Calculated properties

crystal	space group	functional	result
Cu2Ga2SeS3	C2	r²SCAN	unit cell volume 309.4 Å³; number of formula units Z 2
Os2Pt2Ag	P-3m1	BEEF-vdW	volume of the conventional unit cell (5 atoms) 78.35 Å³; volume per atom 15.67 Å³
LiMg3Hf4Co6	Pm	HSE	volume of the unit cell (14 atoms) 217.0 Å³
Ag3SbS4	I-42m	r²SCAN	cell volume (16 atoms) 388.2 Å³
Ti4CN3	I4/mmm	r2SCAN+rVV10+SOC	unit cell volume 153.3 Å³; number of formula units Z 2
gamma-SnF2	P41212	SevenNet-l3i5 (machine-learned potential)	unit cell volume (Z = 4) 229.3 Å³
Ti5Cu	Cmmm	PET-OMat-S (machine-learned potential)	volume of the unit cell (Z = 2) 194.9 Å³
Ra2AcBiO6	R-3	r2SCANh	conventional cell volume (hexagonal axes, Z = 3) 543.3 Å³
Hg4ZnSe2Te3	R3m	GGA-PBEsol	conventional cell volume (hexagonal axes, 30 atoms) 926.4 Å³; volume per atom 30.88 Å³
Ni6Zn2C	Fm-3m	r²SCAN	volume of the unit cell (36 atoms) 377.3 Å³
Sr2PdCuAs4	Amm2	GGA-PBEsol	volume of the conventional unit cell (16 atoms) 335.9 Å³
TaMoS3Se	P3m1	DFT-LDA	volume of the unit cell 110.0 Å³; number of formula units Z 1; volume per atom 18.33 Å³
RbUF4	Pbcm	r²SCAN	volume of the conventional unit cell (24 atoms) 425.0 Å³
Al4AsPS3	P-6m2	MACE-MPA-0 (machine-learned potential)	cell volume V (Z = 1) 176.6 Å³; volume per atom 19.62 Å³
Hf3NbC2N2	R3m	r²SCAN	volume of the unit cell (hexagonal axes) 283.2 Å³; number of formula units Z 3
GaAlS3	C2/m	CHGNet 0.3.0 (machine-learned potential)	cell volume V 385.8 Å³; number of formula units Z 4